{"formula": "SrSO4·2H2O", "sg": "C2/c, #15", "xc": "r²SCAN+rVV10", "unit cell volume (Z = 4) [Å³]": 528.0, "volume per atom [Å³]": 11.00}
{"formula": "Tl2TeI6", "sg": "P21/c", "xc": "HSEsol", "unit cell volume (Z = 2) [Å³]": 715.3, "volume per atom [Å³]": 39.74}